{"formula": "triclinic PS5Cl", "sg": "P1", "xc": "r2SCAN+rVV10", "⟨V_Bader⟩(P) [Å^3]": 10.0, "⟨V_Bader⟩(S) [Å^3]": 28.0, "⟨V_Bader⟩(Cl) [Å^3]": 30.2}
{"formula": "monoclinic YCuAl", "sg": "C2/m", "xc": "DFT-PBEsol", "density of states within about 0.2 eV of the Fermi energy [states/eV per atom]": 0.644, "isotropic shear modulus μ (Hill approximation) [GPa]": 43.51, "VRH Young's modulus [GPa]": 111.9, "Drude plasma energy ħω_p averaged over directions [eV]": 4.033, "direction-averaged resistivity scaling figure of merit (ρ0λ) [10⁻¹⁶ Ω m²]": 13.21, "polycrystalline Poisson's ratio ν (Hill average)": 0.286}
{"formula": "Cs2CaHgSb2", "sg": "Ibam", "xc": "r2SCAN+rVV10", "⟨V_Bader⟩(Cs) [Å^3]": 42.4, "⟨V_Bader⟩(Ca) [Å^3]": 16.2, "⟨V_Bader⟩(Hg) [Å^3]": 29.5, "⟨V_Bader⟩(Sb) [Å^3]": 51.1}
{"formula": "Ca5As2OS", "sg": "Cmc21", "xc": "r2SCAN shifted to the HSE06 gap", "long-wavelength limit of the optical refractive index n∞": 2.52, "electronic contribution to the dielectric constant": 6.35, "optical constant n at 589 nm": 2.84, "birefringence Δn at long wavelengths": 0.058, "birefringence at 589 nm": 0.176, "direct absorption edge (α = 1 μm⁻¹) [eV]": 1.94}
{"formula": "orthorhombic Cd4Te3Se", "sg": "Pmm2", "xc": "r2SCAN+rVV10", "modulus of elasticity in shear [GPa]": 13.8, "Young's modulus of elasticity [GPa]": 37.5, "Poisson ratio (ν)": 0.36, "theoretical density [g/cm3]": 5.74, "bulk modulus B [GPa]": 44.9, "elastic anisotropy (universal index)": 1.1}
{"formula": "monoclinic AgPtF5", "sg": "C2/c", "case": "(13-1) slab, a half layer of F termination above F, a half layer of F and F, from the bulk band edges", "xc": "DFT (r2SCAN)", "surface electron affinity [eV]": 7.15}
{"formula": "C2H4N2Te2", "sg": "P21/c", "xc": "rVV10", "calculated Eg (direct) [eV]": 0.947}
{"formula": "Sc12Co6Sn", "sg": "Im-3", "xc": "r2SCAN+DMFT at 600 K with a fixed double counting", "light transmittance τv (metal film, thickness 10 nm, DMFT) [%]": 19, "paramagnetic gap from the DMFT optics calculation [eV]": 0.0, "DMFT optical spectral weight below 0.5 eV relative to band theory [%]": 99, "DMFT absorption coefficient at 5000 nm [per μm]": 21.6, "reflectivity at 5000 nm (DMFT) [%]": 79, "DMFT solar absorptance of a flat surface [%]": 44.1}
{"formula": "orthorhombic Cs3VO2S2", "sg": "Imm2", "case": "(100) slab, 6.5-Å-thick slab", "xc": "DFT-PBEsol", "remark": "doubtful: the cells may differ in a second way, such as a distortion that only some of them made, so their differences needn't come from the stated change", "specific surface energy [J m-2]": 0.06}
{"formula": "monoclinic Ti2RhIrAs2", "sg": "Pm", "case": "point defect O_As, position 1a, x/a = 0.37, y/b = 0, z/c = 0.12", "xc": "r2SCAN with HSE06 band edges", "remark": "further charges may be stable", "no. of unpaired e⁻ (charge 0)": 1, "no. of unpaired e⁻ (charge -1)": 0.00, "no. of unpaired e⁻ (charge -2)": 1}
{"formula": "SrMgGe", "sg": "Pnma", "xc": "DFT (r2SCAN)", "electric field gradient Vzz at Sr [×10²¹ V/m²]": 3.38, "Sr-site field-gradient asymmetry parameter": 0.17, "absolute value of the nuclear quadrupole coupling constant of strontium [MHz]": 25.0, "highest-frequency Sr NQR line [MHz]": 4.15, "electric field gradient Vzz at Mg [×10²¹ V/m²]": 0.77, "Mg-site field-gradient asymmetry parameter": 0.09}
{"formula": "orthorhombic Ba6Bi3O", "sg": "Cmc21", "case": "(221) slab", "xc": "DFT (r2SCAN)", "adsorption energy of intact N2 (r²SCAN) [eV]": -1.06}
{"formula": "orthorhombic CdHgS2", "sg": "Pmc21", "xc": "evGW@r2SCAN", "calculated Eg (direct) [eV]": 1.081}
{"formula": "orthorhombic TaNiP", "sg": "Pnma", "xc": "PBEsol+DMFT", "maximum PM-phase persistent d-shell moment [μB]": 0.014, "largest instantaneous d-electron local moment [μB]": 0.982, "ratio of the quasiparticle effective mass to the band mass": 1.075}
{"formula": "tetragonal Sc3TiPt2", "sg": "P4/mmm", "xc": "hybrid DFT (HSE06)", "density of states within about 0.4 eV of the Fermi energy [states/eV per atom]": 0.663}
{"formula": "monoclinic LiUSiO5", "sg": "C2/c", "xc": "r2SCAN+U", "E_hull [meV atom⁻¹]": 17, "theoretical density [g/cm3]": 5.23}
{"formula": "Sr3NpZr2N6", "sg": "C2/m", "xc": "DFT (r2SCAN)", "calculated Eg (with SOC) [eV]": 0.00}
{"formula": "monoclinic lanthanum yttrium oxide", "sg": "P21/m", "xc": "DFT (LDA)", "formation energy [eV/atom]": -3.80}
{"formula": "NaVSe2", "sg": "R-3m", "xc": "r2SCAN + spin-orbit coupling", "orbital magnetic moment of vanadium with spins along the a axis [μB]": -0.037, "orbital magnetic moment of selenium with spins along the a axis [μB]": 0.004}
{"formula": "tetragonal BaPdAuGaSn", "sg": "P4/nmm", "xc": "DFT (r2SCAN)", "Drude plasma energy ħΩ_p [eV]": 4.29, "root-mean-square Fermi velocity [×10⁵ m/s]": 5.69, "ρ·λ [×10⁻¹⁶ Ω m²]": 15.8, "ωp,min [eV]": 2.68, "Drude plasma energy (maximum over directions) [eV]": 4.90, "ρ0λ along the best axis [×10⁻¹⁶ Ω m²]": 11.8}
{"formula": "orthorhombic Ti6VBi", "sg": "Amm2", "xc": "DFT (r2SCAN)", "dNN(Ti–V) [Å]": 2.75, "Ti–Ti nearest-neighbor distance [Å]": 2.76, "dNN(Ti–Bi) [Å]": 2.88}
{"formula": "tetragonal K3Cu2PdF9", "sg": "P4/mmm", "xc": "r2SCAN+U", "E_hull [meV atom⁻¹]": 21, "theoretical density [g/cm3]": 4.15}
{"formula": "orthorhombic B6AlPSb6", "sg": "Imm2", "xc": "SevenNet-0 (machine-learned potential)", "elastic Debye temperature θD [K]": 324.1}
{"formula": "tetragonal Hg2SnSe4", "sg": "I-4", "xc": "r2SCAN+rVV10 and r2SCAN", "stiffness coefficient c16 [GPa]": 1.9}